Computed values

1. As2Se3 in Pnma: r²SCAN+rVV10 density 5.170 g/cm³, mean distance to the nearest neighbour 2.426 Å, lattice constant a 11.76 Å, lattice constant b 3.715 Å, lattice constant c 11.37 Å, mean distance from the As site to its first shell of neighbours 2.586 Å; vs experiment: As2Se3 (amorphous): density 4.62 g/cm³ (290 K)
2. Li2MgAl in F-43m: DFT (r2SCAN) density 1.49 g/cm³, energy above competing phases 25 meV/atom, cohesive energy 2.23 eV/atom, states at Fermi level 0.29 per eV per atom
3. LaSbI6 in P1: DFT (r2SCAN) density 4.89 g/cm³, energy above competing phases 35 meV/atom, cohesive energy 2.79 eV/atom
4. ZrGe (zirconium germanide) in Pm-3m: DFT (r2SCAN) density 7.13 g/cm³, energy above competing phases 476 meV/atom, states at Fermi level 1.35 per eV per atom
5. Ca3Cu7MgZn in R-3m, R-3m order with 0% unlike pairs: DFT (r2SCAN) density 5.358 g/cm³, mean distance to the nearest neighbour 2.670 Å, lattice constant a 5.293 Å, lattice constant c 50.19 Å
6. TaAlGe (tantalum aluminum germanide) in P3_212: DFT (r2SCAN) density 9.64 g/cm³, energy above competing phases 48 meV/atom, cohesive energy 5.41 eV/atom, states at Fermi level 0.35 per eV per atom
7. ScZr2Te4 (scandium zirconium telluride) in C2/m: r²SCAN+rVV10 density 6.37 g/cm³, energy above competing phases 6 meV/atom, cohesive energy 4.94 eV/atom, states at Fermi level 0.46 per eV per atom
8. La9BiP6S2 in P-3m1: DFT (r2SCAN) density 5.58 g/cm³, energy above competing phases 31 meV/atom, cohesive energy 5.47 eV/atom, states at Fermi level 0.30 per eV per atom
9. As31Ge7Se62 glass: r²SCAN+rVV10 (remark: a learned potential made the glass) density 4.287 g/cm³, Young's modulus 13.019 GPa, mean coordination 2.453, mean bond length 2.414 Å, formation energy -0.068 eV/atom
10. ScFeCo2 intermetallic in R-3m: revTPSS density 6.95 g/cm³, states at Fermi level 0.80 per eV per atom
11. In4TeS in C2/m, 2/2 SL: DFT-PBEsol density 6.367 g/cm³, mean distance to the nearest neighbour 2.870 Å, lattice constant a 12.69 Å, lattice constant b 4.181 Å, lattice constant c 12.17 Å, β of the conventional cell 90.08 °
12. Sc4B3Bi in P-6m2: DFT (r2SCAN) density 5.26 g/cm³, energy above competing phases 57 meV/atom, cohesive energy 5.32 eV/atom, states at Fermi level 0.48 per eV per atom
13. Ge46Se34Si15Te5 glass: r²SCAN+rVV10 (remark: a learned potential made the glass) density 4.477 g/cm³, Young's modulus 40.2 GPa, mean coordination 3.22, mean bond length 2.444 Å, formation energy -0.0576 eV/atom
14. RbLi2Be2F7 (rubidium lithium beryllium fluoride) in P2_1/c: DFT (r2SCAN) density 2.78 g/cm³
15. Ca0.4Si0.38Al0.22OxNy glass (N/(N+O) = 0.33): r²SCAN+rVV10 (remark: a learned potential made the glass) density 2.91 g/cm³
16. Ba2NiOsO6 (barium nickel osmium oxide) in P-3m1: r²SCAN+U density 7.67 g/cm³